First-principles data

Al$_2$NbVTe$_6$ (aluminum niobium vanadium telluride) (space group C2/m, #12)
functional: r2SCAN+rVV10
formation enthalpy: -0.5 eV atom⁻¹

beta-MgMoO4 (space group C2/m), interstitial Be
functional: r2SCAN, against HSE06's band edges
acceptor ionisation energy (E$_A$ − E$_V$): 4.55 eV
depth of the deepest CTL from the closest band edge: 2.16 eV